Calculated properties

Q: What does r2SCAN give for monoclinic yttrium carbide Y<sub>4</sub>C<sub>7</sub> (P2<sub>1</sub>/c, no. 14) (T/K = 600)?
A: The lattice thermal conductivity within one 100 nm grain (a) is 3.1 W/(m K), the lattice thermal conductivity within one 100 nm grain (b) is 2.2 W/(m K) and the lattice thermal conductivity within one 100 nm grain (c) is 2.1 W/(m K).

Q: What does r2SCAN give for Hf2FeZn (P4/mmm)?
A: The interband ε2 (0.5 eV) is 33, the interband ε2 (0.75 eV) is 30, the interband ε2 (1 eV) is 24, the interband ε2 (1.25 eV) is 20, the interband ε2 (1.5 eV) is 20 and the interband ε2 (2 eV) is 19.

Q: What does r²SCAN+D3(BJ) give for an isolated sheet of monoclinic Hf<sub>3</sub>TiS<sub>2</sub>Se<sub>6</sub> (C2/m, no. 12) (1-layer slab)?
A: The cleavage energy is 0.3 J/m2.

Q: What does r²SCAN + SOC give for Cu3Au-type Mn<sub>3</sub>Rh?
A: The orbital moments (spins along c, Rh) is 0.019 μB.

Q: What does r2SCAN give for orthorhombic hafnium iridium silicide Hf<sub>2</sub>Ir<sub>5</sub>Si<sub>3</sub> (Cmc2<sub>1</sub>, no. 36)?
A: The energy of formation is -0.9 eV/atom.

Q: What does SevenNet-l3i5 (machine-learned potential) give for tetragonal Co<sub>3</sub>Cu intermetallic (P4/mmm, no. 123)?
A: The lowest optical phonon at the zone centre (negative if imaginary) is 119.0 cm⁻¹.

Q: What does r2SCAN give for Na4Mn3ZrSe8 (R-3m)?
A: The net moment is 0.8 μB/atom.

Task: estimate the r2SCAN result for a (010) slab of monoclinic silver cadmium gallium telluride AgCdGaTe<sub>3</sub> (Cm, no. 8) (thickness t = 8.9 Å).
Answer: surface energy 0.2 J/m2

Task: estimate the r2SCAN result for La2Cu3GaSn4 (P-4m2).
Answer: electrons per atom (filled shells, La 5d) 2.2, band centre from the Fermi level (filled shells, La 5d) -2.61 eV, electrons per atom (filled shells, La 4f) 0.2, band centre from the Fermi level (filled shells, La 4f) -1.56 eV, electrons per atom (filled shells, Cu 3d) 9.7 and band centre from the Fermi level (filled shells, Cu 3d) -3.49 eV

Q: What does r²SCAN+rVV10 give for R-3m NaScO2(0001) on Fm-3m SnF3(111)?
A: The work of separation is 1.72 J/m², the shortest distance across is 2.09 Å and the interface dipole is -4.19 eV.

Q: What does r2SCAN give for orthorhombic potassium platinum fluoride KPt<sub>2</sub>F<sub>11</sub> (Ibam, no. 72)?
A: The sizes of spin moments (with spin-orbit coupling, Pt) is 0.29 μB and the net spin moment (with spin-orbit coupling) is 1.52 μB per formula unit.

Q: What does r2SCAN give for monoclinic thallium manganese titanium sulfide Tl<sub>2</sub>Mn<sub>2</sub>TiS<sub>6</sub> (C2/m, no. 12)?
A: The states at the Fermi level is 0.44 per eV per atom.

Q: What does HSE06 give for a (11-1) slab of monoclinic ordered In<sub>0.25</sub>Ga<sub>0.75</sub>N (Cm, no. 8) (terminated by Ga<sub>2</sub>N<sub>2</sub> over InGaN<sub>2</sub>, from the bulk band edges)?
A: The surface ionization energy is 6.4 eV.

Q: What does HSE06 give for Li4RuTcO6 (C2)?
A: The calculated band gap is 2.1 eV.

Q: What does r²SCAN+rVV10 give for triclinic InScBrI<sub>3</sub> (P1, no. 1)?
A: The volume is 39 Å³/atom.

Task: estimate the r²SCAN+rVV10 result for Ca2Mg7NiTe9 (R3m).
Answer: density 4.89 g/cm³, energy above competing phases 56 meV/atom and cohesive energy 3.45 eV/atom